Computed values

Q: What does r2SCAN+D4 give for Ta2O3(SeO3)2 (space group C2/m)?
A: The formation energy is -2.05 eV/atom.

Task: estimate the r²SCAN result for the (11-22) facet of BiAlTeO6 (space group P312).
Answer: surface energy 1.01 J/m2

Q: What does r²SCAN give for SrCo4Ge6 (space group I-42m)?
A: The field gradient Vzz (Sr) is 7.68 ×10²¹ V/m², the field gradient's asymmetry (Sr) is 0.00, the quadrupole coupling size (Sr) is 56.7 MHz, the highest NQR line (Sr) is 9.44 MHz, the field gradient Vzz (Co) is -3.60 ×10²¹ V/m² and the field gradient's asymmetry (Co) is 0.97.

Task: estimate the r2SCAN+U+rVV10 result for K2InTiI6 (space group P1).
Answer: volume 41.8 Å³/atom

Q: What does r²SCAN give for Ca3Ag (space group Cmcm)?
A: The energy above hull is 5 meV/atom, the cohesive energy is 2.45 eV/atom and the density is 2.76 g/cm³.

Q: What does r²SCAN give for SrMg5Ir2 (space group Immm)?
A: The interband ε2 (3 eV) is 10 and the interband ε2 (5 eV) is 2.5.

Task: estimate the r²SCAN result for NiRhIr2 (space group Pmm2).
Answer: elastic constant (C44) 190 GPa, elastic constant (C55) 106 GPa and elastic constant (C66) 237 GPa

Q: What does r2SCAN+U give for Na2Fe3(PO4)3 (space group C2/c)?
A: The shear modulus is 40.1 GPa, the Young's modulus is 108 GPa, the Poisson ratio is 0.35, the density is 3.77 g/cm³, the hydrostatic bulk modulus is 116 GPa and the universal anisotropy index is 3.4.

Q: What does r2SCAN+rVV10 give for melt-quenched amorphous In2O3–Ga2O3–ZnO (31.2 mol% In2O3, 31.2 mol% Ga2O3, 37.5 mol% ZnO) (remark: a learned potential made the glass)?
A: The electronic dielectric constant is 4.09 and the static dielectric constant is 14.0.

Q: What does r2SCAN+D3(BJ) give for the (101) facet of Ta2Ge (space group I4/mcm) (slab thickness = 8.0 Å)?
A: The surface energy is 2.63 J/m2.

Task: estimate the r²SCAN result for ZrCo2P2 (space group I4/mmm).
Answer: formation energy -0.92 eV/atom

Task: estimate the r²SCAN result for In5Sn (space group C2/m).
Answer: states at Fermi level with spin-orbit coupling 0.44 per eV per atom

Task: estimate the HSE06 + spin-orbit coupling result for holes in C4H8Li2O8 (space group P-1).
Answer: Seebeck coefficient at 600 K (doping 1e+18 per cm³) 767 μV/K, Seebeck coefficient at 600 K (doping 1e+19 per cm³) 569 μV/K, Seebeck coefficient at 600 K (doping 1e+20 per cm³) 370 μV/K and Seebeck coefficient at 600 K (doping 1e+21 per cm³) 161 μV/K

Task: estimate the r2SCAN+rVV10 result for Rb2Tb2NpS6 (space group C2/m) (remark: 4f levels left out).
Answer: energy above hull 5 meV/atom, density 4.71 g/cm³, net moment without 4f moments 0.00 μB per formula unit and formation energy with spin-orbit coupling -2.069 eV/atom

Task: estimate the r2SCAN+U result for Na2BiNi2O6 (space group C2/m).
Answer: nearest neighbours (Ni–O) 1.98 Å, nearest neighbours (Bi–O) 2.11 Å and nearest neighbours (Na–O) 2.30 Å

Q: What does r2SCAN+rVV10 give for Ni2Co3V3B9N9Cl16 (space group P3m1)?
A: The density is 2.96 g/cm³ and the cohesive energy is 5.16 eV/atom.